Simulation summary

DFT-r2SCAN predicts that MgTa2O6 (P42/mnm) has a hole Fröhlich mass of 1.9 m0 and a Fröhlich effective mass for electrons of 1.9 m0.